Computed values

V3ReRu4Ge2 in R-3m, No. 166 was studied in r2SCAN meta-GGA, where its unit cell volume (hexagonal axes, 30 atoms) equals 402.9 Å³.
NdTeCl in Pnma was studied in DFT (PBE), where its unit cell volume equals 330.5 Å³ and its number of formula units Z equals 4.
Within SevenNet-0+D3(BJ) (machine-learned potential), Ag2Al2SeS3 in C2, No. 5 is found to have a unit cell volume of 346.3 Å³ and a number of atoms in the cell of 16.
Bi4SeS3Cl4 in Pm, No. 6 was studied in r2SCAN+D4, where its unit cell volume (12 atoms) equals 320.3 Å³.
NaCuSn2F10·2H2O in P1, No. 1 was studied in r2SCAN meta-GGA, where its unit cell volume (20 atoms) equals 245.4 Å³ and its volume per atom equals 12.27 Å³.
ZnGaPS in R3m, No. 160 was studied in r2SCAN meta-GGA, where its unit cell volume (hexagonal axes) equals 239.9 Å³, its number of atoms in the cell equals 12 and its volume per atom equals 19.99 Å³.
Pb4S3Se in P4/mmm was studied in r2SCAN meta-GGA, where its unit cell volume equals 219.1 Å³ and its number of atoms in the cell equals 8.
Cd3HgTe4 in P-43m, No. 215 was studied in revTPSS, where its unit cell volume equals 282.4 Å³ and its number of formula units Z equals 1.